According to HSE06, orthorhombic Ti4PdAg [#65] has a volume of the unit cell (Z = 2) of 198.0 Å³.
According to MACE-MPA-0 (machine-learned potential), trigonal MgSn2Se3 [#164] has a unit cell volume of 154.3 Å³ and a number of formula units Z of 1.
According to revPBE, NaZn2 [P6/mmm] has a cell volume V (Z = 1) of 58.30 Å³.
According to r2SCAN+U, triclinic Ca2TiWO6 [#2] has a volume of the conventional unit cell of 116.9 Å³ and a number of formula units Z of 1.
According to r²SCAN, trigonal ordered Ta0.5Nb0.5Mo2 [#164] has a unit cell volume (6 atoms) of 97.87 Å³ and a volume per atom of 16.31 Å³.
At the r2SCAN+rVV10 level, cubic K4Ag18Te11 [#225] shows a cell volume of 6518 Å³ and a number of formula units Z of 8.
According to MACE-MPA-0 (machine-learned potential), rhombohedral Nb5C4N [#166] has a unit-cell volume (hexagonal axes) of 339.6 Å³, a number of formula units Z of 3 and a volume per atom of 11.32 Å³.
At the HSE06 level, triclinic TlLu6Sc5O18 [#1] shows a cell volume V of 738.6 Å³ and a number of atoms in the cell of 60.
According to LDA, Mn5Si3-type Zr5Si3 has a cell volume of 295.5 Å³ and a number of atoms in the cell of 16.
According to PBEsol, TiV3CN3 [Pm-3m] has a unit cell volume (8 atoms) of 69.75 Å³ and a volume per atom of 8.719 Å³.
According to PET-MAD-S 1.6+D3(BJ) (machine-learned potential), cubic strontium titanium trioxide has a conventional cell volume of 59.01 Å³, a number of formula units Z of 1 and a volume per atom of 11.80 Å³.
At the r²SCAN level, TmFe2Si2 [I4/mmm] shows a volume of the unit cell of 151.7 Å³ and a number of atoms in the cell of 10.